{"compound": "YCr2As3", "space_group": "P63/mmc", "method": "r²SCAN+rVV10", "unit-cell volume (72 atoms) [Å³]": 1369}
{"compound": "MgV2O6", "space_group": "P-31m", "method": "DFT (r2SCAN)", "volume of the unit cell [Å³]": 90.86, "number of atoms in the cell": 9, "volume per atom [Å³]": 10.10}
{"compound": "ordered SnSe0.25S1.75", "space_group": "P3m1, No. 156", "method": "MACE-MPA-0+D3(BJ) (machine-learned potential)", "volume of the unit cell (12 atoms) [Å³]": 271.1, "volume per atom [Å³]": 22.59}
{"compound": "ordered In0.25Ga0.25Al0.5N", "space_group": "P-42m, No. 111", "method": "PET-OMat-S (machine-learned potential)", "volume of the conventional unit cell (8 atoms) [Å³]": 97.14}
{"compound": "Fe2CrO4", "space_group": "P4_122, No. 91", "method": "r²SCAN+U", "unit cell volume (28 atoms) [Å³]": 301.3, "volume per atom [Å³]": 10.76}
{"compound": "Au2HgGeS3Se", "space_group": "Cm, No. 8", "method": "DFT (PBEsol)", "cell volume V (Z = 2) [Å³]": 364.8, "volume per atom [Å³]": 22.80}
{"compound": "GeS", "space_group": "P6_3mc, No. 186", "method": "DFT (r2SCAN)", "conventional cell volume (Z = 2) [Å³]": 101.1}
{"compound": "HfZrBr8", "space_group": "C2, No. 5", "method": "r²SCAN+rVV10", "unit cell volume [Å³]": 604.4, "number of formula units Z": 2}